First-principles data

- Ti3Ru2CuSb3 in Imm2: r²SCAN, from the elastic constants longitudinal sound speed of a polycrystal 5.39 km/s, shear sound speed of a polycrystal 2.82 km/s, Debye temperature from the elastic constants 353 K
- Bi2AuGeSe5 in P2/m: r²SCAN+rVV10, from the elastic constants longitudinal sound speed of a polycrystal 2.91 km/s, shear sound speed of a polycrystal 1.65 km/s, Debye temperature from the elastic constants 175 K
- CaZnF4 in I41/a: r²SCAN, from the elastic constants longitudinal sound speed of a polycrystal 5.05 km/s, shear sound speed of a polycrystal 2.11 km/s, Debye temperature from the elastic constants 295 K
- Sm2OSeF2 in P63/m: r²SCAN, from the elastic constants longitudinal sound speed of a polycrystal 4.80 km/s, shear sound speed of a polycrystal 2.70 km/s, Debye temperature from the elastic constants 346 K
- Li2In3 in P4/m: PBEsol, from the elastic constants longitudinal sound speed of a polycrystal 3.33 km/s, shear sound speed of a polycrystal 1.80 km/s, Debye temperature from the elastic constants 217 K
- Tl2HgBr4 in Pbam: PBEsol, from the elastic constants longitudinal sound speed of a polycrystal 2.04 km/s, shear sound speed of a polycrystal 0.98 km/s, Debye temperature from the elastic constants 102 K
- BaTaO2F3 in P4/nmm: r²SCAN, from the elastic constants longitudinal sound speed of a polycrystal 4.52 km/s, shear sound speed of a polycrystal 2.82 km/s, Debye temperature from the elastic constants 356 K